First-principles data

K2MoBr5I (space group I4mm) was studied in PBEsol+DMFT, where its largest paramagnetic-state d-shell local moment at long times equals 1.928 Bohr magnetons, its largest instantaneous d-shell magnetic moment equals 2.370 Bohr magnetons and its quasiparticle mass enhancement equals 3.318.